Within r2SCAN meta-GGA, Cr<sub>3</sub>MnAl<sub>2</sub> [P4mm, #99] is found to have a magnetic moment of 0.67 μB per formula unit.
Within B3LYP, CuZn2AlS4 [Pnma] is found to have a total magnetic moment of 0.00 μB per formula unit.